Simulation summary

BiZnCl5 (C2/c) by r2SCAN+rVV10 -> energy above hull (E_hull) 59 meV atom⁻¹, E_coh 2.80 eV atom⁻¹, density 3.66 g cm⁻³, formation energy with SOC -1.190 eV atom⁻¹
Ta2NbNiP2S2 (R3m) by DFT-PBEsol -> formation energy -0.90 eV atom⁻¹
Be (0001)–rock salt-structured LiF (110) interface by r2SCAN+rVV10 (remark: this method failed a lab check: a work of adhesion's change between two substrates) -> work of separation 0.480 J/m^2, work of adhesion (limited to the metal's work of cohesion) 0.482 J/m^2, equilibrium contact angle 139 deg
CrRhPt (C2/m) by DFT-r2SCAN -> PDOS(EF) of chromium 3d orbitals per eV per atom of Cr 0.58, PDOS(EF) of rhodium 4d orbitals per eV per atom of Rh 0.73, PDOS(EF) of platinum 5d orbitals per eV per atom of Pt 0.39
HgAsP (Cm) by r2SCAN+rVV10 -> unscreened free-electron (Drude) plasma energy 2.60 eV, minimum Drude plasma frequency over polarization directions 1.95 eV, energy of the lowest plasmon mode 15.29 eV, onset of interband transitions 0.69 eV, solar energy absorption of an opaque layer 60 %, luminous transmittance of a 10 nm thick film 33 %
potassium peroxide (Cmce), electrons by HSE06+SOC -> thermopower S with 1e+18 carriers/cm³ at 600 K -661 μV K⁻¹, thermopower S with 1e+19 carriers/cm³ at 600 K -463 μV K⁻¹, thermopower S with 1e+20 carriers/cm³ at 600 K -268 μV K⁻¹, thermopower S with 1e+21 carriers/cm³ at 600 K -96 μV K⁻¹
Zn3In2Se6 (R3) by r2SCAN+rVV10 -> maximum phonon wavenumber 251 cm^-1, ωLO,max at Γ 251 cm^-1, ⟨ωph⟩ 145 cm^-1, Debye temperature ΘD based on the mean phonon frequency ⟨ω⟩ 277 K, maximum phonon gap 19 cm^-1, zero-point energy 26.9 meV atom⁻¹
Nd4Si2O7Se3 (I4_1/amd), absolute temperature 300 K by DFT-r2SCAN -> lattice thermal conductivity κL in the a direction 1.5 W/(m K), κph ∥ b 1.5 W/(m K), lattice thermal conductivity along the c axis 1.1 W/(m K)
HfV3Ga2C2 (P3m1) by PET-OMAD-S (machine-learned potential) -> lowest ω_opt(Γ) (< 0 if imaginary) 82.23 cm^-1
SrZnB2O5 (C2) by DFT-r2SCAN (remark: signs depend on the cell's orientation) -> piezoelectric stress constant (e14) -0.04 C m⁻², piezoelectric stress constant (e16) 0.02 C m⁻², piezoelectric stress constant (e21) -0.08 C m⁻², piezoelectric stress constant (e22) -0.75 C m⁻², piezoelectric stress constant (e23) 0.00 C m⁻², piezoelectric stress constant (e25) -0.15 C m⁻²
TlAsF6 (R-3) by DFT-r2SCAN (remark: doubtful: two programs disagree under PBEsol) -> lowest ω_opt(Γ) (< 0 if imaginary) 46.28 cm^-1
Ba2CuWO6 (C2/m) by DFT-r2SCAN -> spacing between the uppermost valence band and the next one of like spin 0.42 eV